CaLaCrSnO6 (space group Pc) / r2SCAN+U / shear elastic modulus: 88.7 GPa / Young's modulus E: 228 GPa / Poisson's ratio (μ): 0.29 / crystallographic density D$_{x}$: 6.06 g/cm^3 / bulk modulus under hydrostatic loading: 177 GPa / universal elastic anisotropy index: 0.04